Calculations on HgNa in I2_13, No. 199 with DFT (r2SCAN) yield a unit-cell volume (16 atoms) of 397.3 Å³ and a volume per atom of 24.83 Å³. Calculations on Al2Mn2Ba in I4/mmm, No. 139 with MACE-MPA-0 (machine-learned potential) (remark: doubtful: it relaxed to a cell whose proportions differ from the given one's by over 8%) yield a unit-cell volume (Z = 2) of 224.3 Å³. With PET-OMat-S (machine-learned potential), we obtain for NiIrSi2 in Pmn2_1, No. 31 a unit-cell volume of 108.3 Å³, a number of atoms in the cell of 8 and a volume per atom of 13.54 Å³. Calculations on Pt2MnTi in I4/mmm, No. 139 with BEEF-vdW yield a unit-cell volume (Z = 2) of 121.6 Å³. With DFT (r2SCAN), we obtain for In8AgLa2 in P4/mmm, No. 123 a unit-cell volume (11 atoms) of 289.2 Å³. With DFT-LDA, we obtain for Au2AgPSe4 in I-42m, No. 121 a unit-cell volume (16 atoms) of 387.0 Å³ and a volume per atom of 24.19 Å³. With SevenNet-0 (machine-learned potential), we obtain for SnCoSi in P2_1/m, No. 11 a unit-cell volume (Z = 2) of 96.18 Å³ and a volume per atom of 16.03 Å³. With DFT (PBEsol), we obtain for In5BN4P2 in P3m1, No. 156 a unit-cell volume of 196.3 Å³ and a number of formula units Z of 1. Calculations on Hg8Se3STe4 in C2, No. 5 with Stillinger-Weber (force field) yield a unit-cell volume of 971.6 Å³, a number of formula units Z of 2 and a volume per atom of 30.36 Å³. Calculations on WC-type MoN in P-6m2 with DFT (r2SCAN) yield a unit-cell volume (Z = 1) of 20.15 Å³. Calculations on Zn4SSe2Te in P3m1, No. 156 with Stillinger-Weber (force field) yield a unit-cell volume of 189.3 Å³ and a number of formula units Z of 1. With DFT (r2SCAN), we obtain for Al2Ru3CoNb4 in C2, No. 5 a unit-cell volume of 316.9 Å³, a number of atoms in the cell of 20 and a volume per atom of 15.85 Å³. With DFT (PBEsol), we obtain for trirutile TiLi2F6 a unit-cell volume of 192.2 Å³ and a number of atoms in the cell of 18. With DFT (r2SCAN), we obtain for alpha-ZrNBr a unit-cell volume (6 atoms) of 134.6 Å³. With DFT (PBE), we obtain for Sn2CuAg5 in Pm, No. 6 a unit-cell volume of 147.8 Å³, a number of formula units Z of 1 and a volume per atom of 18.48 Å³. Calculations on Mg4Se3Te in Cm, No. 8 with MACE-MPA-0 (machine-learned potential) yield a unit-cell volume of 461.6 Å³ and a number of formula units Z of 2.